Computed values

r2SCAN meta-GGA predicts that the CeTh7O16 (111) surface (space group Fm-3m) has an adsorption energy of whole H2O in the try's functional of -0.70 eV.